Computed values

With r2SCAN, we obtain for YMg2Au4In (R-3m, No. 166) a dNN(Mg–Au) of 2.78 Å, a dNN(Au–In) of 2.90 Å and a dNN(Y–Au) of 3.03 Å.
With r2SCAN, we obtain for Ca5Ni2Sb (I4/mcm, No. 140) an electronic density of states at the Fermi level N(EF) of 0.51 per eV per atom.
With r2SCAN+U, we obtain for Rb2La2PuO6 (C2/m, No. 12) a μ_0M_s of 0.20 T.
With r2SCAN, we obtain for Ba2PrRuO6 (C2/m) a Ru quadrupolar coupling magnitude of 2.99 MHz and a highest nuclear quadrupole resonance frequency of ruthenium of 0.884 MHz.
Calculations on HfCuSiP (P4/nmm, No. 129) with r2SCAN yield a partial DOS of Hf 5d states at EF per eV and Hf atom of 0.25, a partial DOS of Cu 3d states at EF per eV and Cu atom of 0.037, a partial DOS of Si 3p states at EF per eV and Si atom of 0.13 and a partial DOS of P 3p states at EF per eV and P atom of 0.087.
With r2SCAN, we obtain for Cd5(BO3)3F (Cm, No. 8) (remark: signs depend on the cell's orientation) a lattice-mediated part of the Pockels coefficient r13 of 1.99 pm/V, a lattice-mediated part of the Pockels coefficient r11 of 1.34 pm/V, a lattice-mediated part of the Pockels coefficient r33 of 1.50 pm/V, a lattice-mediated part of the Pockels coefficient r42 of -0.61 pm/V, a lattice-mediated part of the Pockels coefficient r31 of 0.66 pm/V and a lattice-mediated part of the Pockels coefficient r21 of -0.13 pm/V.
With r2SCAN with HSE06 band edges, we obtain for the Al_Be defect in HgBeSe2 (I-42d, No. 122) (under the most favorable growth conditions for the defect) a formation energy E_f of the defect with charge +1 for a Fermi level at the top of the valence band of -0.99 eV and a formation energy E_f of the defect with charge 0 for a Fermi level at the top of the valence band of 0.86 eV.
Calculations on ilmenite-type NiMnO3 (at a temperature of 600 K) with r2SCAN+U yield a cutoff frequency for 50% of the phonon heat transport in 100 nm grains of 124 1/cm and a cutoff frequency for 90% of the phonon heat transport in 100 nm grains of 258 1/cm.
Calculations on rhombohedral GeSb2Te4 (0001) on a tetragonal Bi2O2Se (103) substrate with r2SCAN+rVV10 yield a separation work of 0.38 J/m2, a smallest cross-interface atomic separation of 3.19 Å and an interface dipole potential of -0.01 eV.
Calculations on spinel ZnCr2Se4 with r2SCAN yield an energy above the convex hull of 0.0 meV atom⁻¹, a cohesive energy per atom of 3.52 eV atom⁻¹ and a calculated density of 5.51 g cm⁻³. As measured, it has a density of 5.49 g/cm³ (spinel, pycnometric).
Calculations on In2BiAs (I-42d) with LDA yield a c44 of 29.23 GPa, a polycrystalline Poisson's ratio ν (Hill average) of 0.304, a longitudinal sound velocity vl (polycrystalline) of 3.400 km/s, a vt (polycrystal) of 1.804 km/s and a ΘD (elastic) of 189.5 K.
With r2SCAN, we obtain for Sr5ZrTi4O15 (R-3m, No. 166) an energy above the convex hull of 15 meV atom⁻¹, a cohesive energy per atom of 6.51 eV atom⁻¹ and a calculated density of 5.16 g cm⁻³.
With r2SCAN, we obtain for Pt2Au2IrO5 (P42/mmc, No. 131) a ΔHf of -0.2 eV atom⁻¹.
Calculations on Y5ScAl3 (P-62m, No. 189) with r2SCAN yield a calculated density of 4.08 g cm⁻³.
Calculations on Ba2Ag2ThSe5 (C2/m, No. 12) (at a temperature of 300 K) with r2SCAN+rVV10 yield a cubic force at classical thermal amplitudes (% of harmonic) of 22, a percent 4-phonon contribution to τ⁻¹ of heat-carrying phonons of 13 and a tunnelling contribution as a percentage of thermal conductivity of 12.
With r2SCAN, we obtain for WCrNi (Imma) (+1% biaxial strain in the (010) plane) a V/N of 12 Å^3/atom.